Computed values

At the r²SCAN+rVV10 level, hexagonal Ac2Ni2Cl in P-6m2, no. 187 shows a total spin moment of 0.00 μB per formula unit.
At the r²SCAN+U+rVV10 level, monoclinic CaFe2I8 in C2/m, no. 12 shows a total spin moment of 0.00 μB per formula unit.
At the DFT-PBE level, CuCo2Ni in I4/mmm (remark: another spin order may be lower) shows a total spin moment of 3.90 μB per formula unit.
At the DFT-r2SCAN level, orthorhombic W8Fe2Al in Cmmm, no. 65 (remark: the magnetic order is undecided) shows a total spin moment of 0.00 μB per formula unit.
According to r²SCAN+U, MnP2O7 in P63/m has a total spin moment of 3.0 μB per formula unit.
At the DFT-r2SCAN level, triclinic Cd15ZnSe16S16 in P1, no. 1 shows a total spin moment of 0.00 μB per formula unit.
According to DFT-PBEsol, tetragonal MnCu5P in P4/mmm, no. 123 (remark: another spin order may be lower) has a total spin moment of 4.32 μB per formula unit.
At the DFT-r2SCAN level, rhombohedral InSnF3 in R3m, no. 160 shows a total spin moment of 0.00 μB per formula unit.